DFT results

rVV10 predicts that the Cd_Ga defect (site 1 of 4) in Ga4In4SSe7 (space group Cm) (1 of 8 replaced) has a calculated E_gap (HOMO-LUMO) of 0.000 eV.